{"compound": "rhombohedral S4SnW", "space_group": "No. 160", "method": "HSE06+D3(BJ)", "cell volume per atom [A^3/atom]": 18.9}
{"compound": "YTiAsO", "space_group": "P4/nmm", "method": "DFT (r2SCAN)", "bare intraband plasma frequency ħω_p [eV]": 3.25, "lowest of the three principal unscreened plasma energies [eV]": 0.40, "lowest bulk plasmon energy [eV]": 1.27, "onset of interband transitions [eV]": 0.32, "width of the transparency window above the plasmon [eV]": 0.05, "absorptance averaged over the solar spectrum in the opaque limit [%]": 65}
{"compound": "orthorhombic Au5Cr3", "space_group": "No. 65", "system": "P = 4 GPa", "method": "DFT (r2SCAN)", "remark": "not the ground state", "computed bandgap [eV]": 0.00}
{"compound": "tetragonal Co3Ni4", "space_group": "No. 139", "method": "r2SCAN+SOC", "spin-only magnetisation [T]": 1.30}
{"compound": "orthorhombic MnSbTi", "space_group": "No. 62", "method": "DFT (r2SCAN)", "density of states at the Fermi level with spin-orbit coupling [per eV per atom]": 0.29}
{"compound": "orthorhombic Ge2Rh4Y", "space_group": "No. 62", "method": "DFT (r2SCAN)", "shear modulus G [GPa]": 65, "Young's modulus E [GPa]": 174}
{"compound": "monoclinic Co2NiTe4", "space_group": "No. 12", "method": "DFT (r2SCAN)", "⟨q_Bader⟩(Ni) [e]": 0.18, "⟨q_Bader⟩(Co) [e]": 0.15, "⟨q_Bader⟩(Te) [e]": -0.12}
{"compound": "cubic BaBi12Ir4", "space_group": "No. 204", "method": "r2SCAN+rVV10", "formation energy [eV atom⁻¹]": -0.19}
{"compound": "tetragonal F6Li2Re", "space_group": "No. 136", "method": "DFT (r2SCAN)", "shortest Re–F distance [Å]": 1.96, "shortest Li–F distance [Å]": 1.99}
{"compound": "tetragonal GeO8Zr3", "space_group": "No. 121", "system": "holes", "method": "PBEsol on HSE06 bands+SOC", "remark": "The power factor isn't converged with the carriers' mesh of wavevectors", "highest phonon energy ħω_max [meV]": 99}
{"compound": "Fm-3m PtIn2(111) on F-43m BeS(111)A, fit 2", "method": "r2SCAN+rVV10", "shortest nearest-neighbor distance across the interface [Å]": 2.56, "interfacial dipole [eV]": 0.144}
{"compound": "příbramite (CuSbSe2)", "space_group": "Pnma", "system": "N on Se's site, site 4c at 0.12 0.25 0.32, in the growth that favours it most", "method": "r2SCAN+rVV10 with HSE06 band edges", "formation energy for EF in the middle of the band gap [eV]": 2.11}
{"compound": "CsRbGd2O4", "space_group": "P-6m2", "method": "DFT (r2SCAN)", "energy above the ground-state hull [meV per atom]": 1, "cohesive energy [eV atom⁻¹]": 5.44, "density [g/cm^3]": 6.74}
{"compound": "BaPd(SO4)2", "space_group": "C2/m", "method": "DFT (r2SCAN)", "Vzz(Ba) [×10²¹ V/m²]": -8.20, "Ba quadrupolar asymmetry parameter ηQ": 0.13, "Ba quadrupolar coupling constant CQ (absolute value) [MHz]": 46.8, "highest-frequency Ba NQR line [MHz]": 23.5, "Vzz(S) [×10²¹ V/m²]": -2.73, "S quadrupolar asymmetry parameter ηQ": 0.56}
{"compound": "monoclinic F7Na3Np", "space_group": "No. 8", "method": "r2SCAN+U", "formation energy [eV atom⁻¹]": -3.44}
{"compound": "monoclinic CdCs2PbS4", "space_group": "No. 15", "system": "temperature: 300", "method": "Boltzmann equation in PET-MAD, on a structure that the potential relaxed and DFT didn't", "mean relative phonon linewidth at 300 K (BTE, machine-learning potential) [%]": 8.78}
{"compound": "tetragonal Pt8Sc", "space_group": "No. 139", "method": "DFT (r2SCAN)", "magnetization M [μB/atom]": 0.00}
{"compound": "antimony (0001)–niobium pentoxide (110) (B-type pentoxide type) interface", "method": "r2SCAN+rVV10", "interface distance d_int [Å]": 2.43}
{"compound": "tetragonal Mn5Rh", "space_group": "No. 123", "method": "DFT-PBEsol", "isotropic aggregate VS [km s⁻¹]": 2.885, "elastic-constant Debye temperature TD [K]": 424.7}
{"compound": "chalcopyrite AgGaSe2", "system": "(101) facet", "method": "DFT (r2SCAN)", "surface energy [J m⁻²]": 0.36}
{"compound": "rhombohedral F15Ga3In14O8Pt2", "space_group": "No. 148", "method": "r2SCAN shifted to the HSE06 gap", "direct absorption onset at α = 1 μm⁻¹ [eV]": 3.12, "computed optical absorption onset relative to Eg [eV]": 0.05, "direct absorption onset at α = 10 μm⁻¹ [eV]": 3.31, "absorption coefficient at 589 nm from direct transitions [per μm]": 0.00, "theoretical maximum power conversion efficiency of a 0.5 μm thick solar cell from direct absorption [%]": 3.4}
{"compound": "monoclinic K3PuO4(OH)2·2H2O", "space_group": "No. 14", "method": "r2SCAN shifted to the HSE06 gap", "direct absorption onset at α = 1 μm⁻¹ [eV]": 3.66, "computed optical absorption onset relative to Eg [eV]": 0.35, "direct absorption onset at α = 10 μm⁻¹ [eV]": 3.75, "absorption coefficient at 589 nm from direct transitions [per μm]": 0.00, "theoretical maximum power conversion efficiency of a 0.5 μm thick solar cell from direct absorption [%]": 0.7}
{"compound": "cubic perovskite PbMoO3", "space_group": "Pm-3m", "system": "compare: mixture", "method": "RPBE against the same mixture", "RPBE energy relative to the mixture of competing phases [meV per atom]": 213}
{"compound": "tetragonal AgPt2Y", "space_group": "No. 139", "method": "r2SCAN+SOC", "density of states N(E) averaged over approximately EF ± 0.2 eV [states/eV per atom]": 0.298, "average band velocity magnitude at EF [10⁵ m/s]": 6.655}
{"compound": "orthorhombic Co6TiW", "space_group": "No. 65", "method": "DFT (r2SCAN)", "N(EF) [per eV per atom]": 0.52}
{"compound": "rock-salt BiLu", "space_group": "No. 225", "system": "conduction electrons", "method": "HSE06+SOC", "Seebeck coefficient α for a doping density of 1e+18/cm³ at 900 K [μV/K]": -19, "Seebeck coefficient α for a doping density of 1e+19/cm³ at 900 K [μV/K]": -19, "Seebeck coefficient α for a doping density of 1e+20/cm³ at 900 K [μV/K]": -20, "Seebeck coefficient α for a doping density of 1e+21/cm³ at 900 K [μV/K]": -23}
{"compound": "tetragonal Al4La2NiPt3", "space_group": "No. 115", "method": "DFT (r2SCAN)", "5d-projected local density of states at the Fermi level per eV per lanthanum atom": 0.99, "4f-projected local density of states at the Fermi level per eV per lanthanum atom": 0.10, "3d-projected local density of states at the Fermi level per eV per nickel atom": 0.71, "5d-projected local density of states at the Fermi level per eV per platinum atom": 0.28, "3p-projected local density of states at the Fermi level per eV per aluminum atom": 0.69}
{"compound": "monoclinic CuSe2Y", "space_group": "No. 10", "system": "magnesium substitutional on copper, defect formation energy minimized over growth conditions", "method": "r2SCAN with HSE06 band edges", "remark": "further charges may be stable", "formation energy for EF in the middle of the band gap [eV]": 0.95}
{"compound": "VMoP", "space_group": "Pnma", "method": "DFT (r2SCAN)", "volume-specific absorption cross-section σ_abs/V of a small sphere in H₂O (400–700 nm) [μm²/μm³]": 12, "volume-specific absorption cross-section σ_abs/V of a small sphere in H₂O (700–1350 nm) [μm²/μm³]": 3.4}
{"compound": "tetragonal AlNi12Si3", "space_group": "No. 123", "system": "uniaxial [001] strain of +4.5%, laterally clamped", "method": "hybrid DFT (HSE06)", "computed bandgap [eV]": 0.00}
{"compound": "monoclinic NNb3P3Ta", "space_group": "No. 8", "method": "hybrid DFT (HSE06)", "computed bandgap [eV]": 0.00}
{"compound": "monoclinic C3H6ClNO", "space_group": "No. 14", "method": "r2SCAN+rVV10 shifted to the HSE06 gap", "refractive index (589 nm, nearly ⊥ bc plane)": 1.58, "index of refraction for b-polarized light (589 nm)": 1.60, "refractive index (589 nm, 3° from c)": 1.68}